DFT results

orthorhombic Al11Y3 [Immm]; r2SCAN meta-GGA; calculated bandgap 0.00 eV
lautite (CuAsS); HSE06 with spin–orbit coupling; c-axis electrical conductivity per relaxation time σ/τ of the undoped material at 300 K 1.8e-05 ×10¹⁸ per Ω m s; c-axis electrical conductivity per relaxation time σ/τ of the undoped material at 600 K 0.014 ×10¹⁸ per Ω m s; c-axis electrical conductivity per relaxation time σ/τ of the undoped material at 900 K 0.17 ×10¹⁸ per Ω m s